Computed values

According to DFT-r2SCAN, La5Ru3In2 [I213] has an energy above the convex hull of 0.0 meV atom⁻¹, a cohesive energy of 4.80 eV/atom, a DOS at the Fermi level of 0.77 per eV per atom, an unrenormalised electronic heat capacity coefficient of 18.2 mJ/(mol K²) and a theoretical density of 7.84 g/cm^3.
According to PBEsol+DMFT, Ga2Ir4TiHf [Cmmm, No. 65] has an electronic specific heat coefficient Cel/T of 4.464 mJ/(mol K²).
At the DFT-r2SCAN level, Ti3PtO [I4/mcm] shows an energy above the convex hull of 0.0 meV atom⁻¹, a cohesive energy of 6.15 eV/atom, a DOS at the Fermi level of 0.71 per eV per atom, an unrenormalised electronic heat capacity coefficient of 8.35 mJ/(mol K²), a theoretical density of 8.67 g/cm^3 and a formation energy with SOC of -1.636 eV/atom.
According to r2SCAN+rVV10, PaCeLi2Te4 [P2/m, No. 10] has an energy above the convex hull of 44 meV atom⁻¹, a cohesive energy of 4.31 eV/atom, a DOS at the Fermi level of 0.37 per eV per atom, an unrenormalised electronic heat capacity coefficient of 6.96 mJ/(mol K²) and a theoretical density of 6.22 g/cm^3.